DFT results

## CuGe2IrSr (space group I-4m2), Ir-193 Mossbauer data
DFT (r2SCAN) results
δ(Ir) relative to metallic Ir: -0.02 mm/s

## Mn2HfTe4 (space group C2/m), at 300 K
r²SCAN+rVV10 results
3rd-order/2nd-order force ratio in percent for thermal displacements with classical statistics: 21
percent of heat-carrying phonon scattering due to four-phonon processes: 13
percentage of κ_lat carried by phonon coherences: 8

## Rh4Y3Zn (space group R-3m)
DFT (r2SCAN) results
⟨q_Bader⟩(Y): 1.61 e
⟨q_Bader⟩(Rh): -1.25 e
⟨q_Bader⟩(Zn): 0.15 e

## HgP2 (space group Pna21), hole carriers
r²SCAN + spin-orbit coupling results
(S²σ/τ)_max at room temperature: 17 ×10¹⁰ W/(m K² s)
(S²σ/τ)_max at T = 600 K: 50 ×10¹⁰ W/(m K² s)
(S²σ/τ)_max at T = 900 K: 76 ×10¹⁰ W/(m K² s)

## calcium metavanadate (space group C2/m), neutral Ca vacancy defect (Va_Ca), Ca-rich
DFT (r2SCAN) results
ΔM_tot: 0.0 Bohr magnetons

## Al2BLaOs2 (space group P4/mmm)
DFT (r2SCAN) results
La 5d projected DOS at the Fermi level (states/eV per La atom): 0.45
La 4f projected DOS at the Fermi level (states/eV per La atom): 0.062
Os 5d projected DOS at the Fermi level (states/eV per Os atom): 0.42
Al 3p projected DOS at the Fermi level (states/eV per Al atom): 0.17
B 2p projected DOS at the Fermi level (states/eV per B atom): 0.024

## Co3Fe (space group Pnma)
DFT (r2SCAN) results
formation enthalpy: 0.02 eV/atom

## Cu3F10K4 (space group I4/mmm)
DFT (r2SCAN) results
μ0M: 0.15 T
P(EF): -100 %